Benchmark for BaSeO3 (P21/m)

### Formation energy
| source | value | notes |
|---|---|---|
| DFT-r2SCAN | -2.066 eV/atom | calculated |
| MACE-MPA-0+D3(BJ) (machine-learned potential) | -2.134 eV/atom | calculated |
| r2SCAN+rVV10 | -2.121 eV/atom | calculated |
| HSE06+D3 | -2.042 eV/atom | calculated |
| DFT-HSE06 | -1.944 eV/atom | calculated |
| MACE-MPA-0 (machine-learned potential) | -2.056 eV/atom | calculated |
| DFT-PBEsol | -2.002 eV/atom | calculated |
| DFT-PBE | -1.905 eV/atom | calculated |
| optB86b-vdW | -2.044 eV/atom | calculated |
| measured | -1040.6 kJ/mol, or -2.157 eV/atom | formation enthalpy, single crystal, 298 K |
| measured | -1036.7 kJ/mol, or -2.1489 eV/atom | formation enthalpy, powder, 298 K, solution calorimetry |
| measured | -249.31 kcal/mol, or -2.1622 eV/atom | formation enthalpy, 298 K, reaction calorimetry |

### Entropy at 300 K
| source | value | notes |
|---|---|---|
| PET-OMAD-S (machine-learned potential) | 141.6 J/(K mol BaSeO3) | calculated |
| DFT-PBEsol | 138.9 J/(K mol BaSeO3) | calculated |
| DFT-r2SCAN | 136 J/(K mol BaSeO3) | calculated |
| measured | 145.59 J/(mol K) | standard entropy, 298.15 K, derived from Gibbs energy and enthalpy |
| measured | 145.6 J/(mol K) | standard entropy, single crystal, 298 K, derived from solubility and formation enthalpy |